- rhombohedral strontium iridium fluoride SrIrF6 (R-3): GW (G0W0@r2SCAN) abs(E_VBM↑ − E_VBM↓) 0.33 eV, abs(E_CBM↑ − E_CBM↓) 3.07 eV, renormalisation factor Z at the valence-band maximum 0.78, quasiparticle weight at the conduction band minimum 0.76